First-principles data

Sn2PtS2Se4 (P3m1, #156), neutral V_{S} (next to 3 Sn), 36-atom cell, from the pure elements by optB88-vdW (remark: doubtful: it includes the strain energy of another functional's geometry) → E_f 1.56 eV
ScGa3Al2 (P-3m1, #164), (10-11) surface by r²SCAN → surface energy σ 0.97 J m⁻²
Ti3Cr3SnGeSi (P-6), double counting: fixed, bands: pbesol, kelvin: 600 by PBEsol+DMFT at 600 K with a fixed double counting → magnetic-ion share of the DMFT DOS at the gap edge where that share is smaller (0 if gapless or if a wide band sets the gap) 0.00 %
BaNd2CuO5 (P4/mbm), at 300 K by r²SCAN → phonon frequency at 50% of cumulative κ_lat (grain size 100 nm) 85 1/cm, phonon frequency at 90% of cumulative κ_lat (grain size 100 nm) 310 1/cm
Sc2O (P63mc, #186), on the lattice of Sc2N by HSEsol → theoretical band gap 0.00 eV
Pt3Ge (I4/mcm, #140) by r²SCAN → unscreened Drude ħω_p 1.88 eV, unscreened plasma energy (minimum over polarisation directions) 1.70 eV, percentage of solar radiation absorbed by an opaque slab 42 %, fraction of daylight transmitted by a 10-nm-thick film 15 %, average interband contribution to Im(ε) in the 800–2500 nm range 36
RbLiCeCl6 (P-31c) by r2SCAN+rVV10 → energy offset between the first and second valence bands 0.00 eV
P-1 HfZrO4(001) [baddeleyite (001)] on P-3m1 La2O3(01-11) by r2SCAN+rVV10 with HSE06 band edges → band offset VBM(HfZrO4) − VBM(La2O3) -0.51 eV, band offset CBM(HfZrO4) − CBM(La2O3) -0.41 eV
Ag2InGaTe2Se2 (C2, #5) by r2SCAN+rVV10 → mean Ag Bader volume 24.4 Å^3, mean In Bader volume 22.8 Å^3, mean Ga Bader volume 16.4 Å^3, mean Te Bader volume 39.2 Å^3, mean Se Bader volume 32.1 Å^3
Ca2NCl (R-3m, #166) by r²SCAN → lattice vibrational free energy at 50 K 44 meV per atom, lattice vibrational free energy at 100 K 43 meV per atom, lattice vibrational free energy at 200 K 30 meV per atom, lattice vibrational free energy at 298 K 9 meV per atom, lattice vibrational free energy at 600 K -99 meV per atom, lattice vibrational free energy at 1000 K -299 meV per atom
BiAm3O3 (C2/m, #12) by r²SCAN (remark: metallic, and in good metals electrons carry most of the heat) → B/G ratio 2.39, longitudinal wave speed cL 3.32 km/s, transverse sound velocity 1.72 km/s, average sound velocity 1.92 km/s, Debye temp. 208 K, κL,min 0.50 W/m·K
Ti4Ta2C5 (C2/m, #12) by r²SCAN → electric field gradient Vzz at Ti 3.35 ×10²¹ V/m², Ti-site field-gradient asymmetry parameter 0.15, Ti quadrupolar coupling constant CQ (absolute value) 20.0 MHz, highest Ti NQR frequency 4.27 MHz, electric field gradient Vzz at Ta 23.0 ×10²¹ V/m², Ta-site field-gradient asymmetry parameter 0.23